DFT results

## Y<sub>3</sub>RhAgPdGa<sub>3</sub> in P-6, -1.5% [11-20] uniaxial strain
DFT (r2SCAN) results
V/N: 20 Å3/atom

## BaMn(PO<sub>4</sub>)<sub>2</sub> in C2/m
r2SCAN+U results
V/N: 13 Å3/atom